r2SCAN meta-GGA run on ZrNi5Si2 (Immm) finished: 4d orbital population per Zr atom (occupied states) = 3.1, Zr 4d-band center vs. E_F (occupied states) = -2.84 eV, 3d orbital population per Ni atom (occupied states) = 8.9, Ni 3d-band center vs. E_F (occupied states) = -2.42 eV, 3p orbital population per Si atom (occupied states) = 3.1, Si 3p-band center vs. E_F (occupied states) = -4.61 eV
r2SCAN+rVV10 run on NiC₆ON₂H₄Cl₂ (P2/c) finished: density = 2.27 g/cm³, energy relative to competing phases = 385 meV/atom, cohesive energy E_c = 4.87 eV/atom
r2SCAN meta-GGA run on Ca₂Fe₂N₃ (C2/m) finished: electron effective mass m_n* (density of states) = 3.9 m_e, effective conduction band density of states (300 K) = 1.9e+20 cm⁻³, CB1–CB2 separation within the CBM spin channel = 0.05 eV, m_h* = 1.5 m_e, hole DOS effective mass = 1.6 m_e, N_v at 300 K = 5.3e+19 cm⁻³
r2SCAN+rVV10 run on CsTaBr₆ (F4̄3m) finished: minimum tantalum–bromine bond distance d_min = 2.52 angstrom, minimum cesium–bromine bond distance d_min = 3.74 angstrom